First-principles data

| formula | symmetry | functional | result |
|---|---|---|---|
| Zr3Co2Ga4 intermetallic | #12 | r2SCAN | volume of the conventional unit cell 296.4 Å³; number of atoms in the cell 18; volume per atom 16.47 Å³ |
| HO3PSn | #9 | r²SCAN+rVV10 | unit cell volume 335.0 Å³; number of formula units Z 4 |
| cerium thorium nitride (CeThN2) | #129 | r2SCAN | unit-cell volume 135.2 Å³; number of atoms in the cell 8 |
| Cu | - | SevenNet-0 (machine-learned potential) | volume of the unit cell 47.14 Å³; number of atoms in the cell 4; volume per atom 11.79 Å³ |
| MgZrF6 | Fm-3m | PET-MAD-S 1.6+D3(BJ) (machine-learned potential) | cell volume (32 atoms) 505.5 Å³ |
| Pd8Ag5Au | C2/m | r2SCAN | cell volume (28 atoms) 445.9 Å³ |
| C2N2S2Zn | #12 | BEEF-vdW | unit-cell volume 265.1 Å³; number of formula units Z 2 |
| hafnium tantalum niobium germanide (Hf2TaNbGe2) | #115 | optB86b-vdW | conventional cell volume (6 atoms) 109.8 Å³; volume per atom 18.30 Å³ |
| GeSiZr | #22 | PBE | unit cell volume (Z = 8) 421.8 Å³; volume per atom 17.58 Å³ |
| CrVMo2O6 | P1 | r²SCAN+U | cell volume V 219.2 Å³; number of atoms in the cell 20 |
| uranium rhodium silicide (URh2Si2) | #139 | SevenNet-0 (machine-learned potential) | unit cell volume (10 atoms) 162.7 Å³ |
| barium ruthenium fluoride (BaRuF6) | #166 | r2SCAN | unit cell volume (hexagonal axes, 24 atoms) 350.1 Å³; volume per atom 14.59 Å³ |